Task: estimate the r²SCAN result for SrLa22ThOTe47 (space group P1).
Answer: unit cell volume 2353 Å³, number of atoms in the cell 72 and volume per atom 32.68 Å³

Q: What does r²SCAN+rVV10 give for RhAu3Sb2 (space group P1, No. 1)?
A: The unit-cell volume is 1185 Å³, the number of atoms in the cell is 60 and the volume per atom is 19.75 Å³.

Task: estimate the GGA-PBEsol result for osbornite (TiN).
Answer: volume of the conventional unit cell 74.33 Å³ and number of formula units Z 4

Task: estimate the GGA-PBE result for LaLuAl2O6 (space group I-42m, No. 121).
Answer: cell volume 213.3 Å³ and number of atoms in the cell 20

Q: What does MACE-MPA-0 (machine-learned potential) give for YRu2Ge2 (space group I4/mmm, No. 139)?
A: The volume of the unit cell is 181.9 Å³, the number of formula units Z is 2 and the volume per atom is 18.19 Å³.

Task: estimate the RPBE result for Mg3SiGe2N6 (space group P31m, No. 157).
Answer: volume of the unit cell 146.7 Å³ and number of atoms in the cell 12

Q: What does GGA-PBEsol give for BaS6 (space group C2/c, No. 15)?
A: The conventional cell volume (Z = 4) is 716.0 Å³.

Task: estimate the GGA-PBEsol result for VCo2Si6 (space group P-3m1, No. 164).
Answer: unit cell volume (Z = 1) 120.0 Å³ and volume per atom 13.34 Å³

Q: What does r²SCAN give for GeIr2O6 (space group Cmmm)?
A: The unit cell volume (108 atoms) is 1108 Å³.

Task: estimate the rev-vdW-DF2 result for Ta2MoS4Te2 (space group P3m1, No. 156).
Answer: unit cell volume (Z = 1) 195.3 Å³

Task: estimate the r²SCAN+rVV10 result for CsNa2Bi (space group Fm-3m, No. 225).
Answer: volume of the unit cell (16 atoms) 534.9 Å³

Task: estimate the DFT-LDA result for BaSrAuP (space group F-43m).
Answer: conventional cell volume (16 atoms) 425.4 Å³